Computed values

Zn3AuSc4 (P4/mmm) was studied in r2SCAN, where its bare plasma frequency ωpl equals 3.21 eV, its RMS Fermi velocity equals 3.76 ×10⁵ m/s, its ρ0λ product equals 19.4 ×10⁻¹⁶ Ω m², its minimum plasma frequency equals 3.12 eV, its maximum Drude plasma frequency equals 3.38 eV and its electrical resistivity times electron mean free path (ρ·λ) for transport along the best axis equals 18.9 ×10⁻¹⁶ Ω m².
Within r2SCAN, AlNi4La2Si3 (P-4m2) is found to have a bare plasma frequency ωpl of 3.84 eV, an RMS Fermi velocity of 3.65 ×10⁵ m/s, a ρ0λ product of 13.2 ×10⁻¹⁶ Ω m², a minimum plasma frequency of 2.27 eV, a maximum Drude plasma frequency of 4.42 eV and an electrical resistivity times electron mean free path (ρ·λ) for transport along the best axis of 10.0 ×10⁻¹⁶ Ω m².
RhScAs (P-62m) was studied in r2SCAN, where its bare plasma frequency ωpl equals 2.89 eV, its RMS Fermi velocity equals 2.89 ×10⁵ m/s, its ρ0λ product equals 18.6 ×10⁻¹⁶ Ω m², its minimum plasma frequency equals 2.22 eV, its maximum Drude plasma frequency equals 3.90 eV and its electrical resistivity times electron mean free path (ρ·λ) for transport along the best axis equals 12.2 ×10⁻¹⁶ Ω m².
Ce3ON2 (Immm) was studied in r2SCAN, where its bare plasma frequency ωpl equals 3.31 eV, its RMS Fermi velocity equals 4.24 ×10⁵ m/s, its ρ0λ product equals 21.9 ×10⁻¹⁶ Ω m², its minimum plasma frequency equals 3.00 eV, its maximum Drude plasma frequency equals 3.77 eV and its electrical resistivity times electron mean free path (ρ·λ) for transport along the best axis equals 17.3 ×10⁻¹⁶ Ω m².
GaIrLa3 (P-1) was studied in r2SCAN, where its bare plasma frequency ωpl equals 2.21 eV, its RMS Fermi velocity equals 2.71 ×10⁵ m/s, its ρ0λ product equals 29.5 ×10⁻¹⁶ Ω m², its minimum plasma frequency equals 1.80 eV, its maximum Drude plasma frequency equals 2.51 eV and its electrical resistivity times electron mean free path (ρ·λ) for transport along the best axis equals 23.3 ×10⁻¹⁶ Ω m².
Au2RhSr5 (C2/c) was studied in r2SCAN, where its bare plasma frequency ωpl equals 1.87 eV, its RMS Fermi velocity equals 2.78 ×10⁵ m/s, its ρ0λ product equals 43.2 ×10⁻¹⁶ Ω m², its minimum plasma frequency equals 1.62 eV, its maximum Drude plasma frequency equals 2.02 eV and its electrical resistivity times electron mean free path (ρ·λ) for transport along the best axis equals 39.1 ×10⁻¹⁶ Ω m².